{"formula": "Mo4SiGe", "sg": "I422", "xc": "DFT-PBEsol", "unit-cell volume [Å³]": 175.6, "number of formula units Z": 2, "volume per atom [Å³]": 14.63}
{"formula": "triclinic InTlSr2Br5Cl", "sg": "No. 1", "xc": "DFT-PBEsol", "unit cell volume [Å³]": 367.1, "number of formula units Z": 1}
{"formula": "cubic Bi4GaIn3", "sg": "No. 215", "xc": "DFT-PBEsol", "cell volume V [Å³]": 290.9, "number of formula units Z": 1}
{"formula": "K2ZnTe2", "sg": "Ibam", "xc": "r²SCAN+rVV10", "cell volume V [Å³]": 694.4, "number of atoms in the cell": 20, "volume per atom [Å³]": 34.72}
{"formula": "trigonal SnZrHf2Se8", "sg": "No. 156", "xc": "r²SCAN+D3(BJ)", "cell volume (12 atoms) [Å³]": 307.1}
{"formula": "GeSn4C", "sg": "Cm", "xc": "DFT-r2SCAN", "unit-cell volume (12 atoms) [Å³]": 308.9}
{"formula": "monoclinic Mn2CoBiO6", "sg": "No. 13", "xc": "r²SCAN+U+rVV10", "volume of the unit cell [Å³]": 425.2, "number of atoms in the cell": 40}
{"formula": "tetragonal GaIn4Ti5", "sg": "No. 123", "xc": "DFT-r2SCAN", "unit-cell volume [Å³]": 184.2, "number of formula units Z": 1}